InNbCl5 (Imma) was studied in PBEsol+DMFT, where its electronic heat capacity coefficient γ equals 21.315 mJ/(mol K²).

AuAl with Pt on 1 of 12 Au sites and Pb on 4 of 12 Al sites was studied in DFT-r2SCAN (remark: it fails the test of stability), where its volume change on forming from the elements equals 3.58 %, its heat of formation equals -0.313 eV/atom and its energy above competing phases equals 0.055 eV/atom.

Within PBEsol+DMFT, CrC (Fm-3m) is found to have an electronic heat capacity coefficient γ of 9.234 mJ/(mol K²).

Within PBEsol+DMFT, Zr₂Ta₂NbCo (#12) is found to have an electronic heat capacity coefficient γ of 9.912 mJ/(mol K²).

Within DFT-r2SCAN, Mg₃ZrRh₄ (#123) is found to have an energy above hull of 0.0 meV/atom, a cohesive energy of 4.78 eV/atom, a states at Fermi level of 0.36 per eV per atom, an unenhanced Sommerfeld coefficient of 6.72 mJ/(mol K²) and a density of 7.75 g/cm³.

Within DFT-r2SCAN, PtCuZn₆ (#166) is found to have an energy above hull of 86 meV/atom, a cohesive energy of 2.49 eV/atom, a states at Fermi level of 0.22 per eV per atom, an unenhanced Sommerfeld coefficient of 4.16 mJ/(mol K²), a density of 9.93 g/cm³ and a formation energy with spin-orbit coupling of -0.182 eV/atom.

CrB-type NbB was studied in DFT-r2SCAN, where its electron phonon coupling lambda equals 0.25, its three lowest branches share of lambda equals 35 %, its superconducting temperature equals 0.00 K, its superconducting temperature anisotropic equals 0.00 K, its Sommerfeld coefficient with phonon enhancement equals 1.3 mJ/(K² mol of formula units) and its states of both spins at Fermi level equals 0.23 per eV per atom. Measurements on it find a superconducting temperature of 8.25 K (B_f, low-temperature modification) and a Sommerfeld coefficient of 1.55 mJ/(mol K²).

CuPSe₂ (#62) was studied in DFT-r2SCAN, where its energy above hull equals 60 meV/atom, its cohesive energy equals 3.20 eV/atom, its states at Fermi level equals 0.34 per eV per atom, its unenhanced Sommerfeld coefficient equals 3.20 mJ/(mol K²) and its density equals 4.59 g/cm³.